Simulation summary

| compound | symmetry | system | theory | surface energy [J/m2] |
|---|---|---|---|---|
| potassium scandium molybdate | P-3m1 | (10-12) face, terminated by half a plane of O over half a plane of O and MoO2 | r²SCAN | 0.33 |